Simulation summary

| formula | space group | functional | result |
|---|---|---|---|
| Sn₂RbCsBr₆ | P4/mmm | PBE | cell volume V 820.0 Å³; number of formula units Z 2 |
| TaSe2 | P-6m2 | r2SCAN+rVV10 | cell volume V (Z = 4) 267.5 Å³; volume per atom 22.29 Å³ |